[r²SCAN] Nb3SnH (space group Ama2): volume = 15.4 Å³/atom
[PBEsol] Tl4BSe3Br (space group #160): volume = 29.2 Å³/atom
[rev-vdW-DF2] lanthanum silver antimonide (LaAgSb2) (space group #129), pressure: 8 GPa: volume = 24.5 Å³/atom
[r²SCAN] rubidium tantalum fluoride (RbTaF6) (space group #148): volume = 16.2 Å³/atom
[PBE+D3(BJ)] AlGaP2 (space group P-4m2): volume = 20.5 Å³/atom
[PBE] YbNi4Si (space group Cmmm): volume = 13.6 Å³/atom
[PBE] titanium molybdenum carbide (Ti3MoC4) (space group #139): volume = 10.2 Å³/atom
[r²SCAN] lanthanum lutetium fluoride (LaLuF6) (space group #174): volume = 14.5 Å³/atom